{"compound": "mackinawite (FeS)", "space_group": "P4/nmm", "method": "r2SCAN+rVV10", "net spin moment [Bohr magnetons per atom]": 0.00}
{"compound": "K3Na3GeI8", "space_group": "R-3m", "method": "r2SCAN+rVV10", "electric field gradient Vzz at K [×10²¹ V/m²]": -0.84, "K quadrupolar asymmetry parameter ηQ": 0.27, "magnitude of CQ(K) [MHz]": 1.23, "highest K NQR frequency [MHz]": 0.622, "electric field gradient Vzz at Na [×10²¹ V/m²]": 0.145, "Na quadrupolar asymmetry parameter ηQ": 0.45}
{"compound": "Sr3In2Sn9", "space_group": "Immm", "method": "r²SCAN", "reflectance at a wavelength of 450 nm [%]": 67, "reflectance at a wavelength of 550 nm [%]": 68, "reflectance at a wavelength of 633 nm [%]": 67, "reflectance at a wavelength of 650 nm [%]": 68}
{"compound": "cinnabar-type HgSe", "method": "HSE06 + SOC", "intrinsic σ/τ at 900 K [×10¹⁸ per Ω m s]": 0.0016}
{"compound": "Bi2MgO5", "space_group": "P21/c", "method": "r2SCAN + SOC", "valence-band spin splitting [meV]": 0.00, "valence-band linear Rashba/Dresselhaus spin-splitting coefficient [eV Å]": 0.00, "conduction-band spin splitting [meV]": 0.00, "spin-splitting coefficient αCB [eV Å]": 0.00}
{"compound": "CoPd2PtTe6", "space_group": "R-3", "system": "at p = 2 GPa", "method": "HSE06", "remark": "doubtful", "DOS within ~0.2 eV of EF [states/eV per atom]": 0.335}
{"compound": "Er2HfS5", "space_group": "Pnma", "method": "r²SCAN", "maximum polar-mode LO frequency ωLO [1/cm]": 374}
{"compound": "SnTe2Se6", "space_group": "C2/m", "method": "r2SCAN+rVV10 shifted to the HSE06 gap", "calculated onset energy in excess of the band gap Eg [eV]": 0.42, "E_onset (direct absorption, α = 10/μm) [eV]": 1.45, "direct optical absorption coefficient α at λ = 589 nm [per μm]": 35, "limiting efficiency of a 0.5-micrometre-thick solar cell based on the direct absorption spectrum [%]": 13.9}
{"compound": "film of rhombohedral GeSb2Te4(0001) on hexagonal SrIn2P2(0001)", "method": "r2SCAN+rVV10 with HSE06 band edges", "valence-band offset (GeSb2Te4 minus SrIn2P2) [eV]": 0.0353, "conduction-band offset (GeSb2Te4 minus SrIn2P2) [eV]": -0.740}
{"compound": "YAgGe2", "space_group": "P4/mmm", "method": "r²SCAN", "avg. Bader vol. (Y) [Å3]": 14.9, "avg. Bader vol. (Ag) [Å3]": 20.1, "avg. Bader vol. (Ge) [Å3]": 22.2}
{"compound": "SnV3CGe3", "space_group": "P3m1", "system": "fixed SnSi3CGe3 cell", "method": "SevenNet-0 (machine-learned potential)", "minimum optical phonon frequency ω_min at the Γ point (imaginary modes negative) [1/cm]": -61.12}
{"compound": "NdGdZn2As2O2", "space_group": "P4mm", "method": "r2SCAN shifted to the HSE06 gap", "n∞": 2.97, "ε_inf": 8.84, "589 nm refractive index": 3.30, "zero-frequency electronic birefringence Δn(0)": 0.174, "birefringence at 589 nm": 0.292, "E_onset (direct absorption, α = 1/μm) [eV]": 2.62}
{"compound": "Mg2NiPt", "space_group": "Fm-3m", "method": "r²SCAN", "reflectance at a wavelength of 450 nm [%]": 57, "reflectance at a wavelength of 550 nm [%]": 63, "reflectance at a wavelength of 633 nm [%]": 68, "reflectance at a wavelength of 650 nm [%]": 68}
{"compound": "Ca2RhZn3(0001) slab", "space_group": "R-3m", "system": "terminated by 3 Zn, with Ca beneath", "method": "r²SCAN", "work function Φ [eV]": 4.36}
{"compound": "LaMgAgGa", "space_group": "F-43m", "method": "r²SCAN", "reflectance trough wavelength [nm]": 460, "R at the reflectance dip [%]": 54}
{"compound": "AgAlSTe", "space_group": "I212121", "method": "HISS", "calculated direct gap Eg,dir [eV]": 2.521}
{"compound": "Mg2AsPO7", "space_group": "Cm", "system": "CB electrons", "method": "r2SCAN + SOC", "maximum PF/τ at room temperature [×10¹⁰ W/(m K² s)]": 2.9, "maximum PF/τ at 600 K [×10¹⁰ W/(m K² s)]": 8.0, "maximum PF/τ at 900 K [×10¹⁰ W/(m K² s)]": 14}
{"compound": "Pt5In3", "space_group": "Pbam", "method": "PET-OMat-S (machine-learned potential)", "heat of formation [eV per atom]": -0.42}
{"compound": "Ba3Sm4O9", "space_group": "R3", "method": "r2SCANh", "remark": "4f levels left out", "calculated band-gap energy (incl. SOC) [eV]": 4.74}
{"compound": "ZnMnAl4Se8", "space_group": "P-4", "method": "r2SCAN+rVV10", "magnitude of CQ(Mn) [MHz]": 6.60, "highest Mn NQR frequency [MHz]": 1.98}
{"compound": "C15 LaNi2", "space_group": "Fd-3m", "system": "(100) surface, no spin", "method": "r²SCAN", "E_surf [J m⁻²]": 1.07}
{"compound": "GaAl4AsSb4", "space_group": "R3m", "system": "(0001) biaxial strain, ε = +3%", "method": "PET-MAD-S 1.6 (machine-learned potential)", "minimum optical phonon frequency ω_min at the Γ point (imaginary modes negative) [1/cm]": 36.90}
{"compound": "NiV2O5", "space_group": "P-1", "method": "r2SCAN+U", "V/N [Å³ per atom]": 11.1}
{"compound": "Cd2(HF2)(PF6)F2", "space_group": "P-1", "method": "r²SCAN", "hull distance [meV/atom]": 22, "cohesive energy [eV per atom]": 3.67, "ρ [g/cm3]": 4.79}
{"compound": "Na2ThPuN4", "space_group": "P2/m", "method": "r²SCAN", "net spin moment [Bohr magnetons per atom]": 0.00}
{"compound": "Nb2Pd9Ga", "space_group": "P4/mmm", "method": "r²SCAN", "magnitude of CQ(Ga) [MHz]": 1.36, "highest Ga NQR frequency [MHz]": 0.680}
{"compound": "NaAuH3", "space_group": "P-1", "method": "r2SCAN+rVV10", "avg. Bader vol. (Na) [Å3]": 9.4, "avg. Bader vol. (Au) [Å3]": 29.2, "avg. Bader vol. (H) [Å3]": 9.0}
{"compound": "CuY3N2S2", "space_group": "P-4m2", "method": "PBEsol", "minimum optical phonon frequency ω_min at the Γ point (imaginary modes negative) [1/cm]": 42.78}
{"compound": "Cr31Sb", "space_group": "I-4m2", "method": "vdW-DF-cx", "DOS within ~0.4 eV of EF [states/eV per atom]": 0.896}
{"compound": "SrY3In4", "space_group": "P4/mmm", "method": "r²SCAN", "volume-normalized absorption cross section of a small nanosphere in water (400–700 nm) [μm²/μm³]": 15, "volume-normalized absorption cross section of a small nanosphere in water (700–1350 nm) [μm²/μm³]": 4.4}
{"compound": "antifluorite Li2O", "system": "Na_Li center", "method": "r2SCAN with HSE06 band edges", "donor level (+1/0) above Ev [eV]": 0.73, "donor ionization energy (+1/0) [eV]": 5.92}
{"compound": "V3O7", "space_group": "Pmmn", "system": "evaluated at temperature T = 600 K", "method": "r2SCAN+U+rVV10", "lattice thermal conductivity κL [W m-1 K-1]": 3.9, "κL (isotopically pure) [W m-1 K-1]": 3.9, "phonon thermal conductivity κph in grains of size 100 nm [W m-1 K-1]": 3.3, "lattice component of thermal diffusivity [mm²/s]": 1.3, "constant-volume heat capacity [MJ/(m³ K)]": 3.08, "anharmonic phonon line width in % of frequency (heat-capacity-weighted average)": 3.9}